- Gd5Mo2O12 in P1: r2SCAN+U and HSE06 (remark: signs depend on the cell's orientation) piezoelectric stress coefficient e21 -0.05 C/m2, piezoelectric stress coefficient e22 -0.01 C/m2, piezoelectric stress coefficient e23 -0.01 C/m2, piezoelectric stress coefficient e24 -0.04 C/m2, piezoelectric stress coefficient e25 0.02 C/m2, piezoelectric stress coefficient e26 -0.03 C/m2
- La8Mg2Zn in C2/m: r²SCAN magnitude of C_Q(Zn) 2.60 MHz, highest NQR transition frequency for Zn 0.749 MHz
- iron disilicide in Fm-3m: r²SCAN reflectance trough wavelength 440 nm, reflectance at the local minimum of the reflection spectrum 24 %
- hexagonal lanthanum phosphate: r²SCAN valence-band Fröhlich constant 7.59, average longitudinal optical (LO) phonon energy 58 meV
- NaCl-type barium sulfide, substitutional strontium on the barium site (Sr_Ba): HSE06 (remark: further charges may be stable) ε(+2/0) − E_v 0.06 eV, E_c − ε(+2/0) 3.05 eV
- cubic calcium fluoride, substitutional sodium on the calcium site adjacent to substitutional sodium on the calcium site (Na_Ca–Na_Ca): HSE06 M_tot (q = -1) 1 μB, M_tot (q = -2) 0 μB
- yttrium orthoaluminate in P2_1/m: PBEsol (remark: without LO-TO splitting) maximum zone-center phonon frequency (no LO-TO splitting) 771 cm⁻¹
- Zr2Fe3Al in P6_3/mmc: r2SCAN+rVV10 theoretical density 6.89 g/cc, ΔE vs. competing phases -8 meV/atom, cohesive energy (E_coh) 5.39 eV atom⁻¹, D(E_F) 0.57 per eV per atom